Q: What does r2SCAN give for ReCaBa2O6 in P-1, no. 2?
A: The magnitude of the spin contribution to the rhenium magnetic moment in the presence of SOC is 0.35 Bohr magnetons.